Task: estimate the r²SCAN result for Ta2W (No. 139).
Answer: unit cell volume 103.4 Å³ and number of atoms in the cell 6

Q: What does r²SCAN give for La2B8O15 (No. 13)?
A: The unit cell volume (Z = 2) is 434.5 Å³.

Task: estimate the GGA-PBEsol result for Cd2SnO4 (Pbam).
Answer: unit cell volume (Z = 2) 176.8 Å³ and volume per atom 12.63 Å³

Q: What does r²SCAN give for HfZrSiP (P-6m2)?
A: The unit cell volume is 152.9 Å³ and the number of atoms in the cell is 8.

Task: estimate the r²SCAN result for NbO2 (No. 225).
Answer: unit cell volume 122.8 Å³, number of atoms in the cell 12 and volume per atom 10.24 Å³

Q: What does GGA-PBEsol give for Ga2AlP3 (P3m1)?
A: The unit cell volume is 121.4 Å³ and the number of atoms in the cell is 6.

Task: estimate the r²SCAN result for HfTiOs2 (No. 123).
Answer: unit cell volume 63.44 Å³ and number of formula units Z 1

Task: estimate the GGA-PBEsol result for Cs3RbSr2Ca2As4 (No. 42).
Answer: unit cell volume 1793 Å³ and number of formula units Z 4